monoclinic Ca3Na2NpO6 (space group No. 12)
functional: r2SCAN meta-GGA
m_h* along [101]: 15 m_0

tetragonal Nb2PdRuSn2 (space group No. 122)
functional: r2SCAN meta-GGA
hole effective mass in the ab plane: 1.1 m_0
hole effective mass along [001]: 4.6 m_0

Cs2TcH9 (space group P-62m)
functional: r2SCAN meta-GGA
hole effective mass in the ab plane: 25 m_0
hole effective mass along [001]: 11 m_0

triclinic N2OZr2 (space group No. 1)
functional: r2SCAN meta-GGA
hole effective mass m_h* at 39° from the b* axis: 0.95 m_0
hole effective mass m_h* at 23° from the (001) normal: 2.0 m_0
hole effective mass at 39° from the a axis: 5.0 m_0

AlCl4 (space group P-1)
functional: r²SCAN+rVV10
hole effective mass m_h* at 18° from the b* axis: 1.7 m_0
hole effective mass at 18° from the a axis: 4.3 m_0
m_h* (⊥ ab plane): 14 m_0

orthorhombic GaGeKSe3 (space group No. 63)
functional: r²SCAN+rVV10
hole effective mass along [001]: 0.18 m_0
m*_h,a: 0.42 m_0
hole effective mass along the b axis: 0.90 m_0

monoclinic MgNa2O2 (space group No. 14)
functional: r2SCAN meta-GGA
hole effective mass along a direction 2° from [101]: 2.5 m_0
hole effective mass along a direction 20° from [10−1]: 13 m_0
hole effective mass along the b axis: 18 m_0

CsErP2O7 (space group P21/c)
functional: r2SCAN meta-GGA
hole effective mass along the b axis: 8.8 m_0
hole effective mass m_h* at 9° from the (001) normal: 11 m_0
hole effective mass at 9° from the a axis: 39 m_0

orthorhombic AgHSe (space group No. 40)
functional: r2SCAN meta-GGA
m*_h,a: 0.16 m_0
hole effective mass along [001]: 0.88 m_0
hole effective mass along the b axis: 1.2 m_0

monoclinic DyLiO2 (space group No. 14)
functional: r2SCAN meta-GGA
hole effective mass along a direction 5° from [101]: 1.1 m_0
hole effective mass along the b axis: 1.2 m_0
hole effective mass along a direction 4° from [10−1]: 18 m_0

tetragonal Cl4Cs2I2Pt (space group No. 139)
functional: r²SCAN+rVV10
hole effective mass in the ab plane: 9.9 m_0
hole effective mass along [001]: 0.033 m_0

GaGeAsSe (space group P3m1)
functional: r²SCAN+rVV10
hole effective mass in the ab plane: 1.2 m_0
hole effective mass along [001]: 0.11 m_0

tetragonal CsSeTl (space group No. 129)
functional: r²SCAN+rVV10
hole effective mass in the ab plane: 1.0 m_0
hole effective mass along [001]: 9.5 m_0

Na2LiLaCl6 (space group R3)
functional: r²SCAN+rVV10
hole effective mass in the ab plane: 11 m_0
hole effective mass along [001]: 6.1 m_0

CsKBi2O4 (space group C2)
functional: r2SCAN meta-GGA
m* of holes at 18° from the c-axis: 1.1 m_0
hole effective mass along the b axis: 3.6 m_0
hole effective mass at 18° from the normal to the bc plane: 7.9 m_0

C8H11NO7 (space group P-1)
functional: r²SCAN+rVV10
hole effective mass at 10° from the a axis: 2.4 m_0
hole effective mass along a direction 11° from [110]: 5.2 m_0

monoclinic ordered Mg0.5Zn0.5Br2 (space group No. 12)
functional: r²SCAN+rVV10
hole effective mass along the b axis: 0.87 m_0
m* of holes at 6° from the c-axis: 2.5 m_0
hole effective mass at 6° from the normal to the bc plane: 4.0 m_0

La2YAgS5 (space group Cmc21)
functional: r2SCAN meta-GGA
m*_h,a: 0.38 m_0
hole effective mass along [001]: 0.75 m_0
hole effective mass along the b axis: 4.3 m_0

trigonal Ir2P2Sr (space group No. 154)
functional: r2SCAN meta-GGA
hole effective mass in the ab plane: 0.87 m_0
hole effective mass along [001]: 0.37 m_0

Ba3MgW2O9 (space group C2)
functional: r²SCAN+U
hole effective mass along the b axis: 2.4 m_0
m* of holes at 3° from the c-axis: 3.3 m_0
hole effective mass at 3° from the normal to the bc plane: 5.3 m_0

triclinic F6MgV (space group No. 2)
functional: r²SCAN+U
m* of holes at 21° from the c-axis: 11 m_0
hole effective mass along a direction 20° from [1−10]: 22 m_0
hole effective mass along a direction 9° from [11−1]: 38 m_0

monoclinic N3PTi (space group No. 15)
functional: r2SCAN meta-GGA
m* of holes at 20° from the c-axis: 0.73 m_0
hole effective mass along the b axis: 1.2 m_0
hole effective mass at 20° from the normal to the bc plane: 1.9 m_0

CH3N2ORb (space group Pbca)
functional: r²SCAN+rVV10
hole effective mass along the b axis: 3.8 m_0
m*_h,a: 26 m_0

orthorhombic AsCaFeO5 (space group No. 19)
functional: r²SCAN+U
hole effective mass along [001]: 5.5 m_0
m*_h,a: 5.9 m_0
hole effective mass along the b axis: 9.3 m_0

triclinic C20H16Cl6N4O4 (space group No. 2)
functional: r²SCAN+rVV10
m*_h,a: 3.0 m_0
hole effective mass m_h* at 5° from the (001) normal: 20 m_0

tetragonal In2PoS2 (space group No. 109)
functional: r²SCAN+rVV10
hole effective mass in the ab plane: 4.1 m_0
hole effective mass along [001]: 2.3 m_0

rhombohedral AlNdO3
functional: r2SCAN meta-GGA
hole effective mass in the ab plane: 2.0 m_0
hole effective mass along [001]: 1.7 m_0

K2InP2S7 (space group C2/m)
functional: r²SCAN+rVV10
hole effective mass along the b axis: 1.6 m_0
hole effective mass m_h* at 23° from the (001) normal: 3.4 m_0
hole effective mass along a direction 3° from [10−1]: 29 m_0

orthorhombic AlCa3N3 (space group No. 64)
functional: r2SCAN meta-GGA
hole effective mass along [001]: 0.79 m_0
hole effective mass along the b axis: 2.6 m_0
m*_h,a: 11 m_0

monoclinic Na3S6SmY2 (space group No. 12)
functional: r2SCAN meta-GGA
hole effective mass along the b axis: 1.1 m_0
m*_h,a: 1.1 m_0
m_h* (⊥ ab plane): 1.6 m_0

tetragonal Ga2Se4Zn (space group No. 111)
functional: r2SCAN meta-GGA
hole effective mass in the ab plane: 0.63 m_0
hole effective mass along [001]: 1.0 m_0

orthorhombic Fe2O8V3 (space group No. 36)
functional: r²SCAN+U
hole effective mass along the b axis: 4.3 m_0
m*_h,a: 7.7 m_0